DFT-PBEsol predicts that LaTcSi3 in I4mm has a magnetic moment per formula unit of 0.00 μB.
DFT-r2SCAN gives intermetallic TmNi4In in F-43m, No. 216 (remark: 4f moments left out) a magnetic moment per formula unit of 0.00 μB.
DFT-r2SCAN gives monoclinic RbTaO3 a magnetic moment per formula unit of 0.00 μB.
DFT-PBE predicts that osmium aluminum silicide (OsAlSi) in P213, No. 198 has a magnetic moment per formula unit of 0.00 μB.
DFT-r2SCAN gives yttrium germanide (YGe) in Cmcm, No. 63 a magnetic moment per formula unit of 0.09 μB.
r²SCAN+rVV10 gives intermetallic K3Ir9In3Sn8 in P3m1, No. 156 a magnetic moment per formula unit of 0.00 μB.
r²SCAN+U gives hexagonal Rb2MnF6 (remark: the magnetic order is undecided) a magnetic moment per formula unit of 3.00 μB.
DFT-r2SCAN predicts that C12 Li1 Na1 Si12 in P3m1, No. 156 has a magnetic moment per formula unit of 0.00 μB.